MACE-MPA-0 (machine-learned potential) run on triclinic Li2SnPb3Cl10 (P1) (remark: doubtful: it relaxed to a cell whose proportions differ from the given one's by over 8%) finished: cell volume = 494.4 Å³, number of atoms in the cell = 16, volume per atom = 30.90 Å³
DFT (r2SCAN) run on hexagonal Zr6MoSb2 (P-62m) finished: cell volume (Z = 1) = 198.3 Å³